Compound & Space group & System & Theory & Surface energy [J/m2] \\
\hline
(001) orthorhombic TiCoAl surface & Cmcm & 10.0-Å-thick slab & MACE-MPA-0 (machine-learned potential) & 1.91 \\
(010) orthorhombic NaGa$_3$N$_3$H surface & Cmc2$_1$ & - & r2SCAN & 0.32 \\